Simulation summary

Boltzmann equation in r2SCAN+rVV10 run on CuZnAuSiTe4 (I-4) finished: share of the lattice thermal conductivity that is tunnelling between modes at 300 K by the Boltzmann equation in r2SCAN = 6.53 %, ratio of the best direction's lattice thermal conductivity to the worst's at 300 K by the Boltzmann equation in r2SCAN = 1.33, lattice thermal conductivity in its worst direction at 300 K by the Boltzmann equation in r2SCAN = 1.27 W/(m K), mean width of the phonons, as a share of their frequency, at 300 K by the Boltzmann equation in r2SCAN = 3.63 %, mean lattice thermal conductivity at 300 K by the Boltzmann equation in r2SCAN = 1.54 W/(m K)
r2SCAN and r2SCAN+rVV10 run on Bi₃AsS₆ (Cmc2₁) (remark: signs depend on the cell's orientation) finished: electrons' part of the Pockels coefficient (r33) = 3.66 pm/V, electrons' part of the Pockels coefficient (r13) = -1.71 pm/V, electrons' part of the Pockels coefficient (r42) = 0.45 pm/V, electrons' part of the Pockels coefficient (r51) = -1.52 pm/V, electrons' part of the Pockels coefficient (r23) = 0.50 pm/V
HSE run on TbUSe4 (C2/m) (remark: 4f levels left out) finished: computed band gap = 1.68 eV
r²SCAN run on Pd12GaBi3 (P4/mmm) finished: mean Bader basin volume (Pd) = 16.4 Å³, mean Bader basin volume (Ga) = 12.4 Å³, mean Bader basin volume (Bi) = 18.7 Å³
r2SCAN+rVV10 run on CaY3Sb4 (P2/c) finished: nearest neighbours (Y–Sb) = 3.06 Å, nearest neighbours (Ca–Sb) = 3.15 Å
r2SCAN+rVV10 run on Ni4Au3 (I4/mmm), (001) surface, 12.1 Å film finished: computed band gap = 0.00 eV
r2SCAN+rVV10 run on YSb3S6 (P21/m), at 300 K finished: lattice thermal conductivity = 1.7 W/(m K), isotopically pure lattice thermal conductivity = 1.7 W/(m K), lattice thermal conductivity in 100 nm grains = 1.3 W/(m K), lattice thermal diffusivity = 1.1 mm²/s, isochoric heat capacity = 1.57 MJ/(m³ K), heat capacity weighted anharmonic linewidth percent of frequency = 4.1
r2SCANh, of the electrons alone, at long wavelengths run on Li2Mg3Si2 (R3m) finished: birefringence = 0.054, refractive index = 3.637
r²SCAN run on LaCuSnSeS₂ (Cmcm) finished: hydrostatic bulk modulus = 45.1 GPa
TM run on In₂Ga₂P₃As (Pm), Ga_P× center (site 3 of 6), 32-atom supercell, referenced to the pure elements (remark: doubtful: it includes the strain energy of another functional's geometry) finished: formation energy = 2.06 eV
r²SCAN run on ZrCoPdZn (F-43m) finished: plasma frequency = 3.66 eV, rms Fermi velocity = 4.58 ×10⁵ m/s, resistivity times mean free path = 17.7 ×10⁻¹⁶ Ω m²
r²SCAN run on Zn₂Ge₂AsP₃ (C2) finished: isochoric specific heat at 298 K = 0.400 J/(g K)